DFT results

| Formula | Symmetry | Method | Result |
|---|---|---|---|
| C3H4I2O2 | P2_1/c, No. 14 | r2SCAN+D3(BJ)-ATM | volume of the unit cell 722.6 Å³; number of atoms in the cell 44; volume per atom 16.42 Å³ |
| Ni2Pt6Ga | C2/m, No. 12 | r²SCAN | volume of the unit cell 256.7 Å³; number of formula units Z 2 |
| β-DyAl3 | R-3m, No. 166 | r²SCAN | volume of the unit cell (hexagonal axes, Z = 15) 1143 Å³ |
| TaW2N3 | R32, No. 155 | vdW-DF2 | volume of the unit cell (hexagonal axes) 202.6 Å³; number of atoms in the cell 18 |
| Y2CI | P-3m1, No. 164 | r2SCAN+rVV10 | volume of the unit cell (8 atoms) 203.3 Å³ |
| MnReO5 | Pnma, No. 62 | PBE+U | volume of the unit cell (Z = 4) 465.1 Å³ |
| KCu2TaSe4 | Ama2, No. 40 | r2SCAN+rVV10 | volume of the unit cell (Z = 4) 810.2 Å³; volume per atom 25.32 Å³ |
| Cs2ZrWCl6 | P-3m1, No. 164 | GGA-PBEsol | volume of the unit cell 267.2 Å³; number of atoms in the cell 10 |